Within r2SCAN, PtSi₇O₁₆ (C2) is found to have a unit cell volume (48 atoms) of 719.0 Å³. V₅Cu (Cmmm) was studied in HSE06, where its unit cell volume equals 154.8 Å³, its number of formula units Z equals 2 and its volume per atom equals 12.90 Å³.